YAuPb (F-43m) by r2SCAN → unit cell volume 313.9 Å³, number of atoms in the cell 12